DFT results

VNiPt2 (space group I4/mmm) | r2SCAN | formation enthalpy: -0.5 eV/atom
ScPtNiGa (space group P6̄m2, hexagonal) | MACE-MPA-0 (machine-learned potential) | formation enthalpy: -0.8 eV/atom
C₂₂H₃₄I₆N₂Pd₂ (space group P1̄, triclinic) | r2SCAN+rVV10 | formation enthalpy: -0.1 eV/atom
Sr3Ga2Se6 (space group I4/mmm) | LDA | formation enthalpy: -1.2 eV/atom